Computed values

rhombohedral chromium(III) fluoride [R-3c, No. 167] | DFT (PBEsol) | cell volume V (hexagonal axes, 24 atoms): 275.9 Å³